Simulation summary

In experiments on ZnS (phase not stated), the thermal conductivity is 0.26 W/(cm K) (300 K). In experiments on ZnS (wurtzite, P63mc), the thermal conductivity is 27 W/(m K) (in the basal plane).
Q: What does hybrid DFT (HSE06) give for 4H-ZnS?
A: The 300 K lattice thermal conductivity (LTC) along a from the Peierls–Boltzmann equation using HSE06 is 31.18 W/m·K, the lattice thermal conductivity κ_b at 300 K from HSE06 BTE calculations is 31.18 W/m·K, the HSE06 lattice thermal conductivity κ_lat in the c direction at 300 K from the phonon Boltzmann equation is 29.71 W/m·K, the phonon MFP at 50% of cumulative κ_L at 300 K from the HSE06 Boltzmann transport equation is 354.7 nm, the κ_L,avg (300 K, isotopically pure, BTE, HSE06) is 33.04 W/m·K and the four-phonon scattering fraction for heat-carrying phonons at 300 K (BTE, HSE06) is 16.5 %.

Q: What does hybrid DFT (HSE06) give for cubic ZrAuIn intermetallic (F-43m, No. 216)?
A: The 300 K lattice thermal conductivity (LTC) along a from the Peierls–Boltzmann equation using HSE06 is 13.61 W/m·K, the lattice thermal conductivity κ_b at 300 K from HSE06 BTE calculations is 13.61 W/m·K, the HSE06 lattice thermal conductivity κ_lat in the c direction at 300 K from the phonon Boltzmann equation is 13.61 W/m·K, the phonon MFP at 50% of cumulative κ_L at 300 K from the HSE06 Boltzmann transport equation is 64.3 nm, the κ_L,avg (300 K, isotopically pure, BTE, HSE06) is 13.75 W/m·K and the four-phonon scattering fraction for heat-carrying phonons at 300 K (BTE, HSE06) is 5.6 %.

Q: What does hybrid DFT (HSE06) give for tetragonal copper gallium tin sulfide CuGaSnS4 (I-4, No. 82)?
A: The 300 K lattice thermal conductivity (LTC) along a from the Peierls–Boltzmann equation using HSE06 is 8.50 W/m·K, the lattice thermal conductivity κ_b at 300 K from HSE06 BTE calculations is 8.50 W/m·K, the HSE06 lattice thermal conductivity κ_lat in the c direction at 300 K from the phonon Boltzmann equation is 11.83 W/m·K, the phonon MFP at 50% of cumulative κ_L at 300 K from the HSE06 Boltzmann transport equation is 146.1 nm, the κ_L,avg (300 K, isotopically pure, BTE, HSE06) is 9.83 W/m·K and the four-phonon scattering fraction for heat-carrying phonons at 300 K (BTE, HSE06) is 21.0 %.

Task: estimate the hybrid DFT (HSE06) result for β-NbON.
Answer: 300 K lattice thermal conductivity (LTC) along a from the Peierls–Boltzmann equation using HSE06 20.07 W/m·K, lattice thermal conductivity κ_b at 300 K from HSE06 BTE calculations 21.20 W/m·K, HSE06 lattice thermal conductivity κ_lat in the c direction at 300 K from the phonon Boltzmann equation 20.23 W/m·K, phonon MFP at 50% of cumulative κ_L at 300 K from the HSE06 Boltzmann transport equation 53.0 nm, κ_L,avg (300 K, isotopically pure, BTE, HSE06) 20.57 W/m·K and four-phonon scattering fraction for heat-carrying phonons at 300 K (BTE, HSE06) 2.4 %